r2SCAN + SOC predicts that holes in BaMg2O3 in Immm has a thermoelectric power at 300 K and a carrier density of 1e+18 cm⁻³ of 524 μV/K, a thermoelectric power at 300 K and a carrier density of 1e+19 cm⁻³ of 328 μV/K, a thermoelectric power at 300 K and a carrier density of 1e+20 cm⁻³ of 153 μV/K and a thermoelectric power at 300 K and a carrier density of 1e+21 cm⁻³ of 96 μV/K. HSE06 + SOC predicts that holes in SrYAgTe2S in Cmcm has a thermoelectric power at 300 K and a carrier density of 1e+18 cm⁻³ of 433 μV/K, a thermoelectric power at 300 K and a carrier density of 1e+19 cm⁻³ of 251 μV/K, a thermoelectric power at 300 K and a carrier density of 1e+20 cm⁻³ of 122 μV/K and a thermoelectric power at 300 K and a carrier density of 1e+21 cm⁻³ of 22 μV/K. HSE06 + SOC gives holes in Ca2 O7 Ta2 in Fd-3m a thermoelectric power at 300 K and a carrier density of 1e+18 cm⁻³ of 694 μV/K, a thermoelectric power at 300 K and a carrier density of 1e+19 cm⁻³ of 496 μV/K, a thermoelectric power at 300 K and a carrier density of 1e+20 cm⁻³ of 302 μV/K and a thermoelectric power at 300 K and a carrier density of 1e+21 cm⁻³ of 132 μV/K. HSE06 + SOC gives electrons in La2 O4 Zn1 in C2/m a thermoelectric power at 300 K and a carrier density of 1e+18 cm⁻³ of -413 μV/K, a thermoelectric power at 300 K and a carrier density of 1e+19 cm⁻³ of -222 μV/K and a thermoelectric power at 300 K and a carrier density of 1e+20 cm⁻³ of -74 μV/K. r2SCAN + SOC predicts that holes in Ba1 Cl4 Zn1 in Pbcn has a thermoelectric power at 300 K and a carrier density of 1e+18 cm⁻³ of 605 μV/K, a thermoelectric power at 300 K and a carrier density of 1e+19 cm⁻³ of 408 μV/K, a thermoelectric power at 300 K and a carrier density of 1e+20 cm⁻³ of 222 μV/K and a thermoelectric power at 300 K and a carrier density of 1e+21 cm⁻³ of 95 μV/K. HSE06 + SOC predicts that electrons in KIO4 in I41/a has a thermoelectric power at 300 K and a carrier density of 1e+18 cm⁻³ of -447 μV/K, a thermoelectric power at 300 K and a carrier density of 1e+19 cm⁻³ of -253 μV/K, a thermoelectric power at 300 K and a carrier density of 1e+20 cm⁻³ of -93 μV/K and a thermoelectric power at 300 K and a carrier density of 1e+21 cm⁻³ of -23 μV/K. HSE06 + SOC gives electrons in AgHgPS4 in Pc a thermoelectric power at 300 K and a carrier density of 1e+18 cm⁻³ of -345 μV/K, a thermoelectric power at 300 K and a carrier density of 1e+19 cm⁻³ of -162 μV/K and a thermoelectric power at 300 K and a carrier density of 1e+20 cm⁻³ of -47 μV/K. HSE06 + SOC predicts that holes in O4 Si1 Zn2 in I-42m has a thermoelectric power at 300 K and a carrier density of 1e+18 cm⁻³ of 635 μV/K, a thermoelectric power at 300 K and a carrier density of 1e+19 cm⁻³ of 437 μV/K, a thermoelectric power at 300 K and a carrier density of 1e+20 cm⁻³ of 244 μV/K and a thermoelectric power at 300 K and a carrier density of 1e+21 cm⁻³ of 90 μV/K. r2SCAN + SOC gives holes in TlScMo2O8 in P-3m1 a thermoelectric power at 300 K and a carrier density of 1e+18 cm⁻³ of 645 μV/K, a thermoelectric power at 300 K and a carrier density of 1e+19 cm⁻³ of 448 μV/K, a thermoelectric power at 300 K and a carrier density of 1e+20 cm⁻³ of 262 μV/K and a thermoelectric power at 300 K and a carrier density of 1e+21 cm⁻³ of 111 μV/K. r2SCAN + SOC gives holes in Ba1 F1 Pt1 in R-3m (remark: The undoped crystal's own electrons and holes change the coefficient by 10 μV/K or more up to 10¹⁹ per cm³ at 600 K and up to 10²⁰ at 900 K, and the second set's often at heavier doping and lower temperature too. Those values, of which some even have their sign reversed, hang on the gap, and on giving electrons and holes the same relaxation time. r2SCAN usually makes a gap too narrow. HSE06 gives these bands a gap of 0.75 eV) a thermoelectric power at 300 K and a carrier density of 1e+18 cm⁻³ of 758 μV/K, a thermoelectric power at 300 K and a carrier density of 1e+19 cm⁻³ of 560 μV/K, a thermoelectric power at 300 K and a carrier density of 1e+20 cm⁻³ of 361 μV/K and a thermoelectric power at 300 K and a carrier density of 1e+21 cm⁻³ of 161 μV/K. r2SCAN + SOC gives electrons in Ag2GeTeS2 in Imm2 (remark: The undoped crystal's own electrons and holes change the coefficient by 10 μV/K or more up to 10¹⁸ per cm³ at 600 K and up to 10¹⁹ at 900 K, and the second set's often at heavier doping and lower temperature too. Those values hang on the gap, and on giving electrons and holes the same relaxation time. r2SCAN usually makes a gap too narrow. HSE06 gives these bands a gap of 0.97 eV) a thermoelectric power at 300 K and a carrier density of 1e+18 cm⁻³ of -255 μV/K, a thermoelectric power at 300 K and a carrier density of 1e+19 cm⁻³ of -123 μV/K, a thermoelectric power at 300 K and a carrier density of 1e+20 cm⁻³ of -96 μV/K and a thermoelectric power at 300 K and a carrier density of 1e+21 cm⁻³ of -24 μV/K. r2SCAN + SOC gives holes in Ca3 Se2 Te1 in P-3m1 a thermoelectric power at 300 K and a carrier density of 1e+18 cm⁻³ of 419 μV/K, a thermoelectric power at 300 K and a carrier density of 1e+19 cm⁻³ of 230 μV/K, a thermoelectric power at 300 K and a carrier density of 1e+20 cm⁻³ of 85 μV/K and a thermoelectric power at 300 K and a carrier density of 1e+21 cm⁻³ of 27 μV/K. r2SCAN + SOC predicts that electrons in Ga1 O6 Sb1 Ti1 in P42nm has a thermoelectric power at 300 K and a carrier density of 1e+18 cm⁻³ of -522 μV/K, a thermoelectric power at 300 K and a carrier density of 1e+19 cm⁻³ of -326 μV/K, a thermoelectric power at 300 K and a carrier density of 1e+20 cm⁻³ of -148 μV/K and a thermoelectric power at 300 K and a carrier density of 1e+21 cm⁻³ of -46 μV/K. r2SCAN + SOC predicts that electrons in Al1 Nb3 O24 P6 in R3 (remark: The electrons are so heavy that they may hop rather than move in bands, which the calculation assumes) has a thermoelectric power at 300 K and a carrier density of 1e+18 cm⁻³ of -709 μV/K, a thermoelectric power at 300 K and a carrier density of 1e+19 cm⁻³ of -511 μV/K, a thermoelectric power at 300 K and a carrier density of 1e+20 cm⁻³ of -313 μV/K and a thermoelectric power at 300 K and a carrier density of 1e+21 cm⁻³ of -121 μV/K. HSE06 + SOC gives holes in Bi1 F6 La1 in Amm2 a thermoelectric power at 300 K and a carrier density of 1e+18 cm⁻³ of 707 μV/K, a thermoelectric power at 300 K and a carrier density of 1e+19 cm⁻³ of 509 μV/K, a thermoelectric power at 300 K and a carrier density of 1e+20 cm⁻³ of 313 μV/K and a thermoelectric power at 300 K and a carrier density of 1e+21 cm⁻³ of 128 μV/K. r2SCAN + SOC gives holes in Al1 Bi3 O6 in Cmc21 a thermoelectric power at 300 K and a carrier density of 1e+18 cm⁻³ of 685 μV/K, a thermoelectric power at 300 K and a carrier density of 1e+19 cm⁻³ of 487 μV/K, a thermoelectric power at 300 K and a carrier density of 1e+20 cm⁻³ of 297 μV/K and a thermoelectric power at 300 K and a carrier density of 1e+21 cm⁻³ of 140 μV/K. r2SCAN + SOC gives electrons in InNbO4 in Pnc2 a thermoelectric power at 300 K and a carrier density of 1e+18 cm⁻³ of -737 μV/K, a thermoelectric power at 300 K and a carrier density of 1e+19 cm⁻³ of -539 μV/K, a thermoelectric power at 300 K and a carrier density of 1e+20 cm⁻³ of -343 μV/K and a thermoelectric power at 300 K and a carrier density of 1e+21 cm⁻³ of -162 μV/K. HSE06 + SOC predicts that holes in ZnAlON in Pca21 has a thermoelectric power at 300 K and a carrier density of 1e+18 cm⁻³ of 578 μV/K, a thermoelectric power at 300 K and a carrier density of 1e+19 cm⁻³ of 380 μV/K, a thermoelectric power at 300 K and a carrier density of 1e+20 cm⁻³ of 193 μV/K and a thermoelectric power at 300 K and a carrier density of 1e+21 cm⁻³ of 68 μV/K. r2SCAN + SOC predicts that electrons in Ge3 Si13 in P1 (remark: The undoped crystal's own electrons and holes change the coefficient by 10 μV/K or more up to 10¹⁹ per cm³ at 900 K, and the second set's often at heavier doping and lower temperature too. Those values hang on the gap, and on giving electrons and holes the same relaxation time. r2SCAN usually makes a gap too narrow. HSE06 gives these bands a gap of 1.06 eV) has a thermoelectric power at 300 K and a carrier density of 1e+18 cm⁻³ of -505 μV/K, a thermoelectric power at 300 K and a carrier density of 1e+19 cm⁻³ of -309 μV/K, a thermoelectric power at 300 K and a carrier density of 1e+20 cm⁻³ of -133 μV/K and a thermoelectric power at 300 K and a carrier density of 1e+21 cm⁻³ of -42 μV/K. r2SCAN + SOC gives electrons in AgCuCdGeSe4 in I-4 (remark: The undoped crystal's own electrons and holes change the coefficient by 10 μV/K or more up to 10¹⁸ per cm³ at 600 K and up to 10¹⁹ at 900 K, and the second set's often at heavier doping and lower temperature too. Those values hang on the gap, and on giving electrons and holes the same relaxation time. r2SCAN usually makes a gap too narrow. HSE06 gives these bands a gap of 0.76 eV) a thermoelectric power at 300 K and a carrier density of 1e+18 cm⁻³ of -125 μV/K and a thermoelectric power at 300 K and a carrier density of 1e+19 cm⁻³ of -51 μV/K. HSE06 + SOC predicts that electrons in AgAsS2 in R-3 has a thermoelectric power at 300 K and a carrier density of 1e+18 cm⁻³ of -669 μV/K, a thermoelectric power at 300 K and a carrier density of 1e+19 cm⁻³ of -471 μV/K, a thermoelectric power at 300 K and a carrier density of 1e+20 cm⁻³ of -272 μV/K and a thermoelectric power at 300 K and a carrier density of 1e+21 cm⁻³ of -75 μV/K. HSE06 + SOC predicts that electrons in Al1 Se2 Tl1 in I4/mcm has a thermoelectric power at 300 K and a carrier density of 1e+18 cm⁻³ of -342 μV/K, a thermoelectric power at 300 K and a carrier density of 1e+19 cm⁻³ of -160 μV/K and a thermoelectric power at 300 K and a carrier density of 1e+20 cm⁻³ of -50 μV/K. HSE06 + SOC predicts that electrons in Al1 F9 Y2 in P-3m1 has a thermoelectric power at 300 K and a carrier density of 1e+18 cm⁻³ of -436 μV/K, a thermoelectric power at 300 K and a carrier density of 1e+19 cm⁻³ of -243 μV/K and a thermoelectric power at 300 K and a carrier density of 1e+20 cm⁻³ of -85 μV/K. r2SCAN + SOC predicts that holes in Ga2 S2 Te2 Zn1 in P1 has a thermoelectric power at 300 K and a carrier density of 1e+18 cm⁻³ of 515 μV/K, a thermoelectric power at 300 K and a carrier density of 1e+19 cm⁻³ of 320 μV/K, a thermoelectric power at 300 K and a carrier density of 1e+20 cm⁻³ of 146 μV/K and a thermoelectric power at 300 K and a carrier density of 1e+21 cm⁻³ of 50 μV/K. r2SCAN + SOC gives holes in Cd1 O6 Sr2 U1 in P21/c a thermoelectric power at 300 K and a carrier density of 1e+18 cm⁻³ of 665 μV/K, a thermoelectric power at 300 K and a carrier density of 1e+19 cm⁻³ of 467 μV/K, a thermoelectric power at 300 K and a carrier density of 1e+20 cm⁻³ of 275 μV/K and a thermoelectric power at 300 K and a carrier density of 1e+21 cm⁻³ of 118 μV/K. HSE06 + SOC predicts that holes in Na1 S2 Sc1 in R-3m has a thermoelectric power at 300 K and a carrier density of 1e+18 cm⁻³ of 514 μV/K, a thermoelectric power at 300 K and a carrier density of 1e+19 cm⁻³ of 322 μV/K, a thermoelectric power at 300 K and a carrier density of 1e+20 cm⁻³ of 164 μV/K and a thermoelectric power at 300 K and a carrier density of 1e+21 cm⁻³ of 45 μV/K. HSE06 + SOC predicts that holes in As2Se3 in P-3m1 has a thermoelectric power at 300 K and a carrier density of 1e+18 cm⁻³ of 581 μV/K, a thermoelectric power at 300 K and a carrier density of 1e+19 cm⁻³ of 384 μV/K, a thermoelectric power at 300 K and a carrier density of 1e+20 cm⁻³ of 198 μV/K and a thermoelectric power at 300 K and a carrier density of 1e+21 cm⁻³ of 65 μV/K. r2SCAN + SOC gives electrons in BaMg(CO3)2 in R-3c a thermoelectric power at 300 K and a carrier density of 1e+18 cm⁻³ of -505 μV/K, a thermoelectric power at 300 K and a carrier density of 1e+19 cm⁻³ of -310 μV/K, a thermoelectric power at 300 K and a carrier density of 1e+20 cm⁻³ of -141 μV/K and a thermoelectric power at 300 K and a carrier density of 1e+21 cm⁻³ of -43 μV/K. r2SCAN + SOC predicts that electrons in Sb2Se3 in R-3c (remark: The undoped crystal's own electrons and holes change the coefficient by 10 μV/K or more up to 10¹⁹ per cm³ at 300 K, up to 10²⁰ at 600 K and up to 10²⁰ at 900 K, and the second set's often at heavier doping and lower temperature too. Those values hang on the gap, and on giving electrons and holes the same relaxation time. r2SCAN usually makes a gap too narrow. HSE06 gives these bands a gap of 0.30 eV) has a thermoelectric power at 300 K and a carrier density of 1e+18 cm⁻³ of -135 μV/K, a thermoelectric power at 300 K and a carrier density of 1e+19 cm⁻³ of -279 μV/K, a thermoelectric power at 300 K and a carrier density of 1e+20 cm⁻³ of -140 μV/K and a thermoelectric power at 300 K and a carrier density of 1e+21 cm⁻³ of -44 μV/K. r2SCAN + SOC predicts that electrons in Ca4Bi6O13 in Amm2 has a thermoelectric power at 300 K and a carrier density of 1e+18 cm⁻³ of -545 μV/K, a thermoelectric power at 300 K and a carrier density of 1e+19 cm⁻³ of -346 μV/K, a thermoelectric power at 300 K and a carrier density of 1e+20 cm⁻³ of -147 μV/K and a thermoelectric power at 300 K and a carrier density of 1e+21 cm⁻³ of -22 μV/K. r2SCAN + SOC gives holes in Cu2 Mg1 S4 Si1 in I-42m a thermoelectric power at 300 K and a carrier density of 1e+18 cm⁻³ of 585 μV/K, a thermoelectric power at 300 K and a carrier density of 1e+19 cm⁻³ of 390 μV/K, a thermoelectric power at 300 K and a carrier density of 1e+20 cm⁻³ of 213 μV/K and a thermoelectric power at 300 K and a carrier density of 1e+21 cm⁻³ of 104 μV/K. HSE06 + SOC predicts that holes in F6 O1 Sr4 in P42/nmc (remark: The holes are so heavy that they may hop rather than move in bands, which the calculation assumes) has a thermoelectric power at 300 K and a carrier density of 1e+18 cm⁻³ of 871 μV/K, a thermoelectric power at 300 K and a carrier density of 1e+19 cm⁻³ of 672 μV/K, a thermoelectric power at 300 K and a carrier density of 1e+20 cm⁻³ of 474 μV/K and a thermoelectric power at 300 K and a carrier density of 1e+21 cm⁻³ of 273 μV/K.